Calculated properties

compound; space group; functional; result
La2MnNi3Ge4; P-4m2, tetragonal; DFT (r2SCAN); "elastic constant C11 188 GPa; elastic constant C12 51.4 GPa; elastic constant C13 83.1 GPa; elastic constant C33 160 GPa; elastic constant C44 70.4 GPa; elastic constant C66 41.7 GPa"
C9H24Cl2N2O; P-1, triclinic; r2SCAN+rVV10; "elastic constant C44 1.8 GPa; elastic constant C55 4.1 GPa; elastic constant C66 9.4 GPa; elastic constant C14 -1.1 GPa; elastic constant C15 2.8 GPa; elastic constant C16 1.0 GPa"